Simulation summary

HfPt2 [#139] | PBEsol | cell volume V (Z = 2) 100.7 Å³ | volume per atom 16.78 Å³
Al4S2SeTe [#156] | MACE-MPA-0+D3(BJ) (machine-learned potential) | cell volume V 191.3 Å³ | number of formula units Z 1
Ba2B3S6F [P-6] | HSE06 | cell volume V 333.8 Å³ | number of formula units Z 1
Ba2O6PbSn [#225] | r2SCAN | cell volume V 596.8 Å³ | number of formula units Z 4
NO2Si [#74] | r2SCAN | cell volume V 454.7 Å³ | number of atoms in the cell 32 | volume per atom 14.21 Å³
GaPtZr4 [#97] | PBEsol | cell volume V (Z = 2) 235.8 Å³
InLuN5Sc2Y [#5] | PBEsol | cell volume V 499.7 Å³ | number of formula units Z 4
rock-salt NaBr [Fm-3m] | PBE | cell volume V 220.6 Å³ | number of atoms in the cell 8